Simulation summary

Calculations on Ti₂CN (R3m, rhombohedral) with PET-OMat-S (machine-learned potential) yield an atomic volume of 12.6 Å3/atom.
With r2SCAN+rVV10, we obtain for LaAuSb (P63/mmc) an atomic volume of 26.5 Å3/atom.